[rev-vdW-DF2] LaLi₂InO₄ (P3̄m1): unit cell volume (8 atoms) = 127.6 Å³
[DFT-r2SCAN] SnS (P6̄m2): unit cell volume (Z = 1) = 48.92 Å³
[PET-OMat-S (machine-learned potential)] PbMg₃S₂Se₂ (Cmmm): unit cell volume (16 atoms) = 351.1 Å³, volume per atom = 21.94 Å³
[r2SCAN+D3(BJ)] CdPSeS2 (C2/m): unit cell volume (20 atoms) = 465.5 Å³
[r2SCAN+rVV10] C₁₁H₁₅BINO₄ (P2₁): unit cell volume = 636.9 Å³, number of atoms in the cell = 66
[DFT-r2SCAN] ZrNbAl6 (Cmmm): unit cell volume (Z = 2) = 265.0 Å³
[DFT-r2SCAN] MnPd₅ (P6̄2m): unit cell volume = 90.00 Å³, number of atoms in the cell = 6, volume per atom = 15.00 Å³
[DFT-r2SCAN] KBa₂Cd₃Pb₃ (P6₃/mcm): unit cell volume = 632.7 Å³, number of atoms in the cell = 18, volume per atom = 35.15 Å³